First-principles data

Calculations on Cu2ZnSiTe3S (Cm) with Boltzmann equation in r2SCAN yield a r2SCAN BTE coherent share of κ_lat at 300 K of 1.17 %, a κL anisotropy (max/min) at 300 K from the r²SCAN phonon BTE of 1.15, a lowest principal lattice thermal conductivity at 300 K from the phonon Boltzmann equation with r2SCAN force constants of 5.58 W/m-K, a ⟨Γ/ω⟩ (phonon BTE, r2SCAN, 300 K) of 1.73 % and a r²SCAN-calculated mean κph at 300 K of 6.03 W/m-K. Calculations on Fm-3m Ag(100) on R-3m CuAlO2(01-12) with r2SCAN+rVV10 with HSE06 band edges (remark: this method failed a lab check: a barrier's change between two metals on one substrate) yield an Ec − EF at the interface of 1.36 eV and an EF − Ev at the interface of 2.14 eV. Calculations on trigonal palladium ditelluride (P-3m1, No. 164) with OFR2 yield a calculated VBM–CBM gap of 0.00 eV. In the lab, it shows a band gap of 0 eV (C6, a metal, no gap). With r2SCAN meta-GGA, we obtain for orthorhombic Al4Au4Sr3 (Immm, No. 71) a density of states at the Fermi energy of 0.41 per eV per atom. With PET-OMat-S (machine-learned potential), we obtain for monoclinic AsGe2Hg2N3 (C2, No. 5) a ΔEf of 0.35 eV/atom. Calculations on monoclinic BaPdSr3 (Pc, No. 7) with r2SCAN+rVV10 yield an energy above the hull (EAH) of 12 meV/atom and a mass density of 3.55 g/cc. Calculations on trigonal LuScTe2 (P-3m1, No. 164) with rMS-RPBEl (remark: doubtful: the cell isn't fully relaxed) yield a cell volume per atom of 26.4 Å^3/atom. With r2SCAN+U, we obtain for beta-copper pyrophosphate (C2/m, No. 12) a number of electrons in occupied 3d states per Cu atom of 9.2, a copper 3d band centre (filled states only, valence band top at zero) of -3.05 eV, a number of electrons in occupied 3p states per P atom of 1.1, a phosphorus 3p band centre (filled states only, valence band top at zero) of -5.77 eV, a number of electrons in occupied 2p states per O atom of 5.1 and an oxygen 2p band centre (filled states only, valence band top at zero) of -3.27 eV. With r2SCAN meta-GGA, we obtain for Nb3Sb on AlGaN2(10-10) an interfacial energy σ of 1.64 J m-2. With r2SCAN meta-GGA, we obtain for neutral v_Al in monoclinic AlK3O3 (C2/m, No. 12) (28-atom cell, chemical potentials of the pure elements) a defect formation enthalpy ΔHf of 11.08 eV. Calculations on monoclinic Cs2I6K3Na (C2/m, No. 12) with r2SCAN+rVV10 yield a number of electrons in occupied 5p states per Cs atom of 6.0, a cesium 5p band centre (filled states only, valence band top at zero) of -6.88 eV, a number of electrons in occupied 3p states per K atom of 6.0, a potassium 3p band centre (filled states only, valence band top at zero) of -12.40 eV, a number of electrons in occupied 5p states per I atom of 5.7 and an iodine 5p band centre (filled states only, valence band top at zero) of -0.58 eV. Calculations on La7SnCl12 (R-3) with r2SCAN+rVV10 yield a lanthanum 5d density of states at the Fermi energy per eV per lanthanum atom of 0.18, a lanthanum 4f density of states at the Fermi energy per eV per lanthanum atom of 0.049, a tin 5s density of states at the Fermi energy per eV per tin atom of 0.002, a tin 5p density of states at the Fermi energy per eV per tin atom of 0.052 and a chlorine 3p density of states at the Fermi energy per eV per chlorine atom of 0.006.